{"formula": "WGe2", "sg": "I4/mmm, tetragonal", "xc": "r2SCAN", "volume of the conventional unit cell [Å³]": 90.36, "number of formula units Z": 2}
{"formula": "Ta5NbHgSn", "sg": "Pmm2, orthorhombic", "xc": "SevenNet-l3i5 (machine-learned potential)", "volume of the unit cell (8 atoms) [Å³]": 150.9}
{"formula": "Ti2MoZr6N3", "sg": "C2/m", "xc": "SOGGA11", "conventional cell volume [Å³]": 407.5, "number of atoms in the cell": 24}
{"formula": "La2BeGeSiB", "sg": "P63mc, hexagonal", "xc": "PBEsol", "conventional cell volume (12 atoms) [Å³]": 221.9}